Calculations on MnRe3C (space group No. 186) (double counting: fixed, bands: r2scan, kelvin: 600) with r2SCAN+DMFT at 600 K with a fixed double counting yield a magnetic-ion contribution to the states at the poorer edge of the DMFT gap (0 if there is no gap or a wide band sets it) of 0.00 %.

With PBEsol+DMFT at 600 K with U = 5.5 eV, we obtain for AgRbF3 (space group No. 221) (u: 5.5, double counting: following, kelvin: 600) a magnetic-ion contribution to the states at the poorer edge of the DMFT gap (0 if there is no gap or a wide band sets it) of 78 %.

Calculations on titanium(III) oxide (space group No. 60) (u: 5.7, double counting: following, bands: r2scan, kelvin: 600) with r2SCAN+DMFT at 600 K with U = 5.7 eV yield a magnetic-ion contribution to the states at the poorer edge of the DMFT gap (0 if there is no gap or a wide band sets it) of 0.00 %.

With PBEsol+DMFT at 600 K, we obtain for Ti6SiN4 (space group No. 194) (double counting: following, bands: pbesol, kelvin: 600) a magnetic-ion contribution to the states at the poorer edge of the DMFT gap (0 if there is no gap or a wide band sets it) of 0.00 %.

Calculations on Ir5Y6 (space group No. 139) (double counting: fixed, bands: r2scan, kelvin: 600) with r2SCAN+DMFT at 600 K with a fixed double counting yield a magnetic-ion contribution to the states at the poorer edge of the DMFT gap (0 if there is no gap or a wide band sets it) of 0.00 %.

With r2SCAN+DMFT at 600 K with U = 3 eV and a fixed double counting, we obtain for TaMo (space group Pm-3m) (u: 3.0, double counting: fixed, bands: r2scan, kelvin: 600) a magnetic-ion contribution to the states at the poorer edge of the DMFT gap (0 if there is no gap or a wide band sets it) of 0.00 %.

Calculations on iron orthosilicate (space group No. 62) (u: 5.0, double counting: following, bands: pbesol, kelvin: 600) with PBEsol+DMFT at 600 K with U = 5 eV yield a magnetic-ion contribution to the states at the poorer edge of the DMFT gap (0 if there is no gap or a wide band sets it) of 96 %.

Calculations on Al8Ru4Fe3 (space group No. 166) (double counting: fixed, bands: r2scan, kelvin: 600) with r2SCAN+DMFT at 600 K with a fixed double counting yield a magnetic-ion contribution to the states at the poorer edge of the DMFT gap (0 if there is no gap or a wide band sets it) of 0.00 %.

With PBEsol+DMFT at 600 K with a fixed double counting, we obtain for AlMn6Ti4Ge (space group No. 164) (double counting: fixed, bands: pbesol, kelvin: 600) a magnetic-ion contribution to the states at the poorer edge of the DMFT gap (0 if there is no gap or a wide band sets it) of 0.00 %.

Calculations on Ni3Sb (space group Pmmn) with PBEsol+DMFT at 600 K with a fixed double counting yield a magnetic-ion contribution to the states at the poorer edge of the DMFT gap (0 if there is no gap or a wide band sets it) of 0.00 %.

With PBEsol+DMFT at 600 K, we obtain for Nb6CrO4 (space group No. 107) (double counting: following, bands: pbesol, kelvin: 600) a magnetic-ion contribution to the states at the poorer edge of the DMFT gap (0 if there is no gap or a wide band sets it) of 0.00 %.

With PBEsol+DMFT at 600 K with U = 4 eV, we obtain for VTiSr2N4 (space group No. 129) (u: 4.0, double counting: following, bands: pbesol, kelvin: 600) a magnetic-ion contribution to the states at the poorer edge of the DMFT gap (0 if there is no gap or a wide band sets it) of 0.00 %.